First-principles data

Ba2SrAu (P4/mmm) by LDA -> volume of the unit cell 151.3 Å³, number of formula units Z 1
Ca2YCu2Si2S (P21/m) by r²SCAN -> conventional cell volume (Z = 2) 325.8 Å³
Cs2FeF6 (I4/mmm) by r²SCAN -> volume of the unit cell 358.9 Å³, number of atoms in the cell 18
SrAgAsO4 (Cmcm) by r²SCAN -> volume of the unit cell 425.3 Å³, number of formula units Z 4
LaFBrI (R3m) by rVV10 -> unit cell volume (hexagonal axes) 351.6 Å³, number of formula units Z 3
fcc iridium by PET-OMat-S (machine-learned potential) -> cell volume V 58.06 Å³, number of atoms in the cell 4
Ni3Pt13Cu2 (Cmmm) by r²SCAN -> unit cell volume (36 atoms) 510.8 Å³, volume per atom 14.19 Å³
ordered Ga0.5Al0.5N (P3m1) by GGA-PBEsol -> unit cell volume (8 atoms) 87.32 Å³
Cd4Te3Se (P-43m) by PET-OMAD-S (machine-learned potential) -> unit-cell volume 261.4 Å³, number of formula units Z 1
Ti2MoRh9 (P4/mmm) by r²SCAN -> cell volume V 167.6 Å³, number of atoms in the cell 12
Sr2Mg6Au3 (P-62m) by r²SCAN -> cell volume V (Z = 1) 276.5 Å³
Co5NiGa6 (Cmmm) by PET-OMat-S (machine-learned potential) -> unit cell volume (24 atoms) 289.4 Å³
WC-type molybdenum mononitride by r²SCAN -> volume of the conventional unit cell (Z = 1) 20.14 Å³
Rb3CaCe3S8 (R-3m) by r2SCAN+rVV10 -> unit cell volume (hexagonal axes) 1343 Å³, number of atoms in the cell 45
MgSb2Te4 (R-3m) by r2SCAN+rVV10 -> volume of the unit cell (hexagonal axes, Z = 3) 654.6 Å³, volume per atom 31.17 Å³
Hf5Co (P4/mmm) by BEEF-vdW -> unit cell volume (Z = 1) 120.6 Å³
GaS (R3m) by r2SCAN+D3(BJ) -> unit cell volume (hexagonal axes, 12 atoms) 257.1 Å³, volume per atom 21.42 Å³
VS2 (P42/mnm) by GGA-PBEsol -> volume of the unit cell 100.1 Å³, number of formula units Z 2
La2AsTe (P63/mmc) by HSE12 -> volume of the conventional unit cell (Z = 2) 255.0 Å³
TaTi2Mo5 (I4/mmm) by r²SCAN -> unit cell volume 254.2 Å³, number of atoms in the cell 16, volume per atom 15.89 Å³
Sr2FeO3 (Immm) by r²SCAN -> cell volume (Z = 2) 179.5 Å³
wurtzite GaAs (P63mc) by GFN1-xTB (tight binding) -> volume of the conventional unit cell 96.32 Å³, number of formula units Z 2
germanium dioxide (P1) by GGA-PBEsol -> unit cell volume 234.5 Å³, number of formula units Z 4, volume per atom 19.54 Å³
KRbSn2S3 (R-3m) by HSE -> volume of the conventional unit cell (hexagonal axes) 749.7 Å³, number of formula units Z 3, volume per atom 35.70 Å³